At the rev-vdW-DF2 level, TaMoSe4 (P-6m2) shows a unit cell volume (Z = 1) of 127.6 Å³ and a volume per atom of 21.26 Å³.
According to r2SCANh, Rb$_5$SnP$_3$ (Pnma, orthorhombic) has a volume of the conventional unit cell (36 atoms) of 1317 Å³ and a volume per atom of 36.59 Å³.
According to r2SCAN meta-GGA, NaLi$_2$AcP$_2$ (P$\bar{3}$m1, trigonal) has a unit cell volume of 121.6 Å³, a number of formula units Z of 1 and a volume per atom of 20.26 Å³.
According to HSE06 hybrid DFT, HfPd$_3$ (Pm$\bar{3}$m, cubic) has a volume of the unit cell (Z = 1) of 62.76 Å³.